Computed values

r²SCAN gives Ca2Pt3InGe4 (P-4m2) a colour CIELAB (L*) of 73, a colour CIELAB (a*) of 2, a colour CIELAB (b*) of 3 and a colour CIELAB (C*) of 4.